When ThCr2Si2-type YIr₂Si₂ is calculated with DFT-r2SCAN, the cell volume is 163.7 Å³ and the number of formula units Z is 2.
When CsNaAs₂O₆ in C2, monoclinic is calculated with DFT-r2SCAN, the cell volume (20 atoms) is 386.4 Å³.
We ran DFT-PBE on In3AsSb2 in I-4m2 and found that its cell volume is 415.1 Å³ and its number of atoms in the cell is 12.
We ran rev-vdW-DF2 on Hf₂TiS₄Se₂ in C2/m, monoclinic and found that its cell volume is 395.0 Å³ and its number of atoms in the cell is 18.
When ZnSiS₃ in R3̄, rhombohedral is calculated with vdW-DF-C09, the cell volume (hexagonal axes) is 517.7 Å³, the number of formula units Z is 6 and the volume per atom is 17.26 Å³.
We ran r²SCAN+rVV10 on Cd₂OTe in I4̄2d, tetragonal and found that its cell volume (Z = 4) is 374.7 Å³.
We ran DFT-PBE on rock-salt LuS in Fm3̄m, cubic and found that its cell volume is 155.5 Å³ and its number of atoms in the cell is 8.
We ran MACE-MPA-0 (machine-learned potential) on In3Ga2Sb5 in R3m and found that its cell volume (hexagonal axes) is 1008 Å³ and its number of formula units Z is 3.
We ran MACE-MPA-0 (machine-learned potential) on Na₂MgSiS₄ in I4̄2m, tetragonal and found that its cell volume is 330.6 Å³, its number of atoms in the cell is 16 and its volume per atom is 20.66 Å³.
When La₃Fe₆SiGe₂ in C2/m, monoclinic is calculated with DFT-r2SCAN, the cell volume (Z = 2) is 464.3 Å³ and the volume per atom is 19.35 Å³.
We ran PET-OMat-S (machine-learned potential) on In₂GaAlN₄ in Fmm2, orthorhombic and found that its cell volume is 861.2 Å³ and its number of formula units Z is 8.
When Ag₂HgGeS₄ in I4̄2m, tetragonal is calculated with r²SCAN+rVV10, the cell volume is 364.3 Å³, the number of atoms in the cell is 16 and the volume per atom is 22.77 Å³.